Calculated properties

formula & space group & functional & result \\
\hline
K3SnSb3 & Cm & r2SCAN+rVV10 & shortest Sb–Sb bond length 2.87 Å; shortest Sn–Sb distance 2.87 Å; shortest K–Sn distance 3.54 Å; shortest K–Sb distance 3.56 Å \\
Sc$_{5}$Co$_{2}$Ni & I4/mcm & r2SCAN & shortest Co–Co bond length 2.16 Å; shortest Sc–Co distance 2.64 Å; shortest Sc–Ni distance 2.80 Å \\
MgUB$_{2}$O$_{7}$ & Pbcm & r2SCAN & shortest B–O distance 1.34 Å; shortest U–O distance 1.81 Å; shortest Mg–O distance 2.02 Å \\
Gd$_{5}$Pt$_{3}$ & P6$_{3}$/mcm & r2SCAN & shortest Gd–Pt distance 2.91 Å \\
Sm6Co2In & Immm & r2SCAN & shortest Co–Co bond length 2.22 Å; shortest Sm–Co distance 2.75 Å; shortest Sm–In distance 3.14 Å \\
Ti$_{12}$Zn$_{3}$Sb & Pmmm & r2SCAN & shortest Ti–Ti bond length 2.48 Å; shortest Ti–Zn distance 2.81 Å; shortest Ti–Sb distance 2.87 Å \\
TiPd$_{5}$Pt$_{6}$ & Immm & r2SCAN & shortest Pd–Pt distance 2.72 Å; shortest Ti–Pt distance 2.72 Å; shortest Pd–Pd bond length 2.74 Å \\
Na$_{6}$SbO$_{5}$I & F$\bar{4}$3m & r2SCAN & shortest Sb–O distance 1.88 Å; shortest Na–O distance 2.29 Å; shortest Na–I distance 3.47 Å \\
Ba$_{3}$Po$_{2}$Se & P$\bar{3}$m1 & r2SCAN+rVV10 & shortest Ba–Se distance 3.36 Å; shortest Ba–Po distance 3.54 Å \\
Pd$_{5}$Zn$_{4}$Al & P4/mmm & r2SCAN & shortest Pd–Al distance 2.60 Å; shortest Pd–Zn distance 2.64 Å \\
Ca2Ir2Ge2C & C2/m & r2SCAN & shortest Ir–C distance 1.85 Å; shortest Ir–Ge distance 2.49 Å; shortest Ca–C distance 2.70 Å \\
CaCoF$_{5}$ & C2/c & r2SCAN+U & shortest Co–F distance 1.83 Å; shortest Ca–F distance 2.24 Å \\